DFT (r2SCAN) predicts that Y2AgAuO4 in P-6m2 has a volume of 16 Å³ per atom.
r²SCAN+rVV10 shifted to the HSE06 gap gives LaSe2 in P21/c a calculated onset above band gap of 1.10 eV, an onset of direct absorption at 10 per μm of 1.81 eV, a direct absorption at 589 nm of 33 per μm and an efficiency of an ideal solar cell 0.5 μm thick by direct absorption of 7.1 %.
r²SCAN+rVV10 with HSE06 band edges gives cubic La2O3(110) covered by PrMg(110) (remark: this method failed a lab check: a barrier's change between two metals on one substrate; 4f levels left out) an electron barrier of 0.807 eV and a hole barrier of 4.10 eV.
DFT (r2SCAN) gives Sc2AlN in P63/mmc a bulk modulus of 113 GPa.
r²SCAN+rVV10 and r²SCAN gives NH4AsO2 in P21/c an electron Frohlich coupling of 3.09, an electron polaron binding of 229 meV, an electron polaron mass of 2.5 m_e, a hole Frohlich coupling of 4.57, a hole polaron binding of 340 meV and a mean longitudinal polar phonon of 71 meV.
r²SCAN with HSE06 band edges predicts that N on O's site in Mg3WO6 in R-3 (site 18f at 0.02 0.19 0.89) (remark: further charges may be stable) has a unpaired electrons (charge +3) of 0.00, a unpaired electrons (charge +2) of 1, a unpaired electrons (charge +1) of 0.00 and a unpaired electrons (charge -1) of 0.00.
r²SCAN+SOC predicts that electrons as charge carriers in ScNb3(PO4)6 in R3 (remark: The electrons are so heavy that they may hop rather than move in bands, which the calculation assumes) has a Seebeck coefficient at 600 K (doping 1e+18 per cm³) of -774 μV/K, a Seebeck coefficient at 600 K (doping 1e+19 per cm³) of -576 μV/K, a Seebeck coefficient at 600 K (doping 1e+20 per cm³) of -377 μV/K and a Seebeck coefficient at 600 K (doping 1e+21 per cm³) of -175 μV/K.
DFT (r2SCAN) gives Ru2Rh5Pt2 in P-1 a width of hyperbolic range of 0.00 eV and a mean interband ε2 from 800 to 2500 nm of 110.
DFT (r2SCAN) predicts that CuMnTeS in R3m has a net moment of 0.0 μB per atom.
hybrid DFT (HSE06) predicts that orthorhombic Ba2SiO4 (temperature: 300) has a lattice thermal conductivity in its best direction at 300 K by the Boltzmann equation in HSE06 of 1.01 W/(m K), a mean lattice thermal conductivity with one isotope of each element at 300 K by the Boltzmann equation in HSE06 of 0.90 W/(m K), a share of the heat-carrying phonons' scattering that is by four-phonon collisions at 300 K by the Boltzmann equation in HSE06 of 24.5 %, a free path beyond which half of the heat is carried at 300 K by the Boltzmann equation in HSE06 of 2.6 nm, a lattice thermal conductivity along a at 300 K by the Boltzmann equation in HSE06 of 1.01 W/(m K) and a lattice thermal conductivity along b at 300 K by the Boltzmann equation in HSE06 of 0.91 W/(m K).
DFT (PBEsol) gives InGeP in P63mc (-4.5% biaxial strain in the (11-20) plane) (remark: doubtful) an energy relative to the unstrained cell of 13.11 meV/atom.
DFT (PBEsol) predicts that CaAl2Si2 in P63/mmc has a density of states within about 0.2 eV of the Fermi level of 0.193 states/eV per atom, a shear modulus (Hill average) of 34.16 GPa, a Young's modulus (Hill average) of 87.01 GPa, an elastic constant C11 of 129.8 GPa, an elastic constant C12 of 46.64 GPa and an elastic constant C13 of 34.85 GPa.
r²SCAN, for the best-conducting or the mean polarisation predicts that Cu13Al2SnS16 in Pmm2 has an energy of the lowest plasmon for the best-conducting or the mean polarisation of 1.96 eV.
hybrid DFT (HSE06) predicts that a nearest-neighbor Cl_O–Cl_O pair in cuprite Cu2O (remark: the host may rearrange around Cl_O(-1)) has a binding energy (positive if they attract) (Cl_O(-1) + Cl_O(+1) → Cl_O–Cl_O(0)) of 1.31 eV, a binding energy (positive if they attract) (Cl_O(-1) + Cl_O(0) → Cl_O–Cl_O(-1)) of 1.43 eV and a binding energy (positive if they attract) (Cl_O(-1) + Cl_O(-1) → Cl_O–Cl_O(-2)) of 0.75 eV.
DFT (r2SCAN) gives CrRu2Zn in P4/mmm a field gradient's asymmetry (Zn) of 0.00, a quadrupole coupling size (Zn) of 1.81 MHz and a highest NQR line (Zn) of 0.543 MHz.
DFT (r2SCAN) predicts that MgAu2Zn5 in Immm has an interband ε2 (3 eV) of 9.4 and an interband ε2 (5 eV) of 2.3.
r²SCAN+rVV10 predicts that Zn29.2In11.2Sn4.5O55.1 glass (remark: a learned potential made the glass) has a harmonic heat capacity (100 K) of 0.202 J/(g K), a harmonic heat capacity (150 K) of 0.288 J/(g K), a harmonic heat capacity (200 K) of 0.353 J/(g K), a harmonic heat capacity (250 K) of 0.400 J/(g K), a harmonic heat capacity (300 K) of 0.433 J/(g K) and a harmonic heat capacity (400 K) of 0.473 J/(g K).
DFT (r2SCAN) predicts that Sr3As2O8 in R-3m has a volume of 14 Å³ per atom.
r²SCAN+SOC gives Rb2BaCdAs2 in Pmc21 a valence spin splitting of 79 meV, a valence spin splitting coefficient α of 0.75 eV Å, a conduction spin splitting of 0.00 meV and a conduction spin splitting coefficient α of 0.11 eV Å.
r²SCAN+rVV10 predicts that CeThO4 in P-3m1 has an energy of formation of -4.0 eV per atom.
r²SCAN+rVV10 gives Fr2NaInBi2 in Ibam a nearest neighbours (In–Bi) of 3.00 Å, a nearest neighbours (Na–Bi) of 3.27 Å and a nearest neighbours (Fr–Bi) of 3.91 Å.
r²SCAN+rVV10 predicts that NpPuBr6 in C2/m has an energy above hull of 85 meV/atom, a cohesive energy of 4.05 eV/atom, a density of 5.58 g/cm³ and a formation energy with spin-orbit coupling of -1.811 eV/atom.
hybrid DFT (HSE06) predicts that Te4O9 in R-3 has a calculated band gap of 3.6 eV.
r²SCAN+SOC gives C12H12BIN8Pb in P-1 a valence spin splitting of 0.00 meV, a valence spin splitting coefficient α of 0.00 eV Å, a conduction spin splitting of 0.00 meV and a conduction spin splitting coefficient α of 0.00 eV Å.